Computed values

Within r2SCAN with HSE06 band edges, a Cu<sub>Zr</sub> center in orthorhombic NaCuZrS<sub>3</sub> (Cmcm) (under the most favorable growth conditions for the defect) is found to have a charge-state -2 formation energy (E<sub>F</sub> at the VB maximum) of 2.67 eV and a charge-state -3 formation energy (E<sub>F</sub> at the VB maximum) of 3.48 eV.

A V<sub>Si</sub> center in orthorhombic BeSiAsP (I2<sub>1</sub>2<sub>1</sub>2<sub>1</sub>) (under the most favorable growth conditions for the defect) was studied in r2SCAN with HSE06 band edges (remark: further charges may be stable), where its charge-state +2 formation energy (E<sub>F</sub> at the VB maximum) equals 1.59 eV, its charge-state +1 formation energy (E<sub>F</sub> at the VB maximum) equals 1.78 eV, its charge-state 0 formation energy (E<sub>F</sub> at the VB maximum) equals 2.47 eV, its charge-state -1 formation energy (E<sub>F</sub> at the VB maximum) equals 4.25 eV, its charge-state -2 formation energy (E<sub>F</sub> at the VB maximum) equals 5.64 eV and its charge-state -3 formation energy (E<sub>F</sub> at the VB maximum) equals 7.40 eV.

A V<sub>Ag</sub> center in monoclinic AgCuGeSe<sub>3</sub> (Cc) (under the most favorable growth conditions for the defect) was studied in r2SCAN with HSE06 band edges, where its charge-state 0 formation energy (E<sub>F</sub> at the VB maximum) equals 0.61 eV and its charge-state -1 formation energy (E<sub>F</sub> at the VB maximum) equals 0.77 eV.

A Li<sub>Cd</sub> center in monoclinic CdGeAsP (Cc) (under the most favorable growth conditions for the defect) was studied in r2SCAN with HSE06 band edges, where its charge-state 0 formation energy (E<sub>F</sub> at the VB maximum) equals 0.97 eV and its charge-state -1 formation energy (E<sub>F</sub> at the VB maximum) equals 0.98 eV.

A Co<sub>Zn</sub> center in spinel ZnSc<sub>2</sub>O<sub>4</sub> (under the most favorable growth conditions for the defect) was studied in r2SCAN with HSE06 band edges (remark: further charges may be stable), where its charge-state +3 formation energy (E<sub>F</sub> at the VB maximum) equals -1.79 eV, its charge-state +2 formation energy (E<sub>F</sub> at the VB maximum) equals -2.56 eV, its charge-state +1 formation energy (E<sub>F</sub> at the VB maximum) equals -1.57 eV and its charge-state -1 formation energy (E<sub>F</sub> at the VB maximum) equals 4.99 eV.

Al on Cu's site in CuAlTeSe (Cc) (in the growth that favours it most) was studied in r2SCAN with HSE06 band edges (remark: further charges may be stable), where its charge-state +2 formation energy (E<sub>F</sub> at the VB maximum) equals -0.04 eV, its charge-state 0 formation energy (E<sub>F</sub> at the VB maximum) equals 2.57 eV, its charge-state -1 formation energy (E<sub>F</sub> at the VB maximum) equals 4.99 eV, its charge-state -2 formation energy (E<sub>F</sub> at the VB maximum) equals 6.82 eV and its charge-state -3 formation energy (E<sub>F</sub> at the VB maximum) equals 9.83 eV.

A Li<sub>Ca</sub> center in cubic CaIn<sub>2</sub>O<sub>4</sub> (Fd-3m) (under the most favorable growth conditions for the defect) was studied in r2SCAN with HSE06 band edges (remark: further charges may be stable), where its charge-state +1 formation energy (E<sub>F</sub> at the VB maximum) equals 1.99 eV, its charge-state 0 formation energy (E<sub>F</sub> at the VB maximum) equals 1.84 eV and its charge-state -1 formation energy (E<sub>F</sub> at the VB maximum) equals 2.98 eV.

An Al<sub>Zn</sub> center in tetragonal ZnGa<sub>2</sub>Se<sub>4</sub> (P-42m) (under the most favorable growth conditions for the defect) was studied in r2SCAN with HSE06 band edges, where its charge-state +1 formation energy (E<sub>F</sub> at the VB maximum) equals -1.21 eV and its charge-state 0 formation energy (E<sub>F</sub> at the VB maximum) equals 0.94 eV.

Within r2SCAN with HSE06 band edges, In on Cd's site in MgCdSi2P4 (I-4) (in the growth that favours it most) is found to have a charge-state +1 formation energy (E<sub>F</sub> at the VB maximum) of -1.18 eV and a charge-state 0 formation energy (E<sub>F</sub> at the VB maximum) of 0.89 eV.

Within r2SCAN with HSE06 band edges, an O<sub>i</sub> center in beta-Cs<sub>2</sub>I<sub>4</sub>O<sub>11</sub> (equilibrated with the crystal's decomposition phases) is found to have a charge-state +2 formation energy (E<sub>F</sub> at the VB maximum) of -1.58 eV, a charge-state +1 formation energy (E<sub>F</sub> at the VB maximum) of -0.20 eV, a charge-state -1 formation energy (E<sub>F</sub> at the VB maximum) of 3.91 eV and a charge-state -2 formation energy (E<sub>F</sub> at the VB maximum) of 4.89 eV.

An O<sub>i</sub> center in monoclinic SbPO<sub>4</sub> (P2<sub>1</sub>/m) (under the most favorable growth conditions for the defect) was studied in r2SCAN+rVV10 with HSE06 band edges, where its charge-state +1 formation energy (E<sub>F</sub> at the VB maximum) equals 2.09 eV, its charge-state 0 formation energy (E<sub>F</sub> at the VB maximum) equals 2.69 eV and its charge-state -1 formation energy (E<sub>F</sub> at the VB maximum) equals 5.04 eV.

Ni on Ga's site in Ga2AlN3 (Imm2) (in the growth that favours it most) was studied in r2SCAN with HSE06 band edges, where its charge-state +3 formation energy (E<sub>F</sub> at the VB maximum) equals 2.88 eV, its charge-state +2 formation energy (E<sub>F</sub> at the VB maximum) equals 2.63 eV, its charge-state +1 formation energy (E<sub>F</sub> at the VB maximum) equals 2.69 eV, its charge-state 0 formation energy (E<sub>F</sub> at the VB maximum) equals 3.26 eV, its charge-state -1 formation energy (E<sub>F</sub> at the VB maximum) equals 5.57 eV and its charge-state -2 formation energy (E<sub>F</sub> at the VB maximum) equals 9.80 eV.

Within r2SCAN with HSE06 band edges, a N<sub>i</sub> center in monoclinic Ca<sub>4</sub>GeN<sub>4</sub> (P2<sub>1</sub>/c) (under the most favorable growth conditions for the defect) is found to have a charge-state +3 formation energy (E<sub>F</sub> at the VB maximum) of 0.02 eV, a charge-state +2 formation energy (E<sub>F</sub> at the VB maximum) of 0.00 eV, a charge-state +1 formation energy (E<sub>F</sub> at the VB maximum) of 0.44 eV, a charge-state 0 formation energy (E<sub>F</sub> at the VB maximum) of 1.72 eV, a charge-state -1 formation energy (E<sub>F</sub> at the VB maximum) of 3.40 eV and a charge-state -2 formation energy (E<sub>F</sub> at the VB maximum) of 6.37 eV.

S on As's site in InAsS4 (I-4) (in the growth that favours it most) was studied in r2SCAN+rVV10 with HSE06 band edges, where its charge-state +1 formation energy (E<sub>F</sub> at the VB maximum) equals 0.45 eV, its charge-state 0 formation energy (E<sub>F</sub> at the VB maximum) equals 1.65 eV and its charge-state -1 formation energy (E<sub>F</sub> at the VB maximum) equals 3.23 eV.

Within r2SCAN with HSE06 band edges, a Zn<sub>Ga</sub> center in tetragonal CuMg<sub>2</sub>GaSe<sub>4</sub> (I-42m) (under the most favorable growth conditions for the defect) (remark: further charges may be stable) is found to have a charge-state 0 formation energy (E<sub>F</sub> at the VB maximum) of 0.82 eV and a charge-state -1 formation energy (E<sub>F</sub> at the VB maximum) of 1.35 eV.

Within r2SCAN with HSE06 band edges, a V<sub>Ag</sub> center in trigonal Ag<sub>25</sub>Bi<sub>3</sub>O<sub>18</sub> (P-3) (1a site at x = 0, y = 0, z = 0, in equilibrium with the competing phases the host would decompose into) (remark: further charges may be stable) is found to have a charge-state -1 formation energy (E<sub>F</sub> at the VB maximum) of 1.24 eV.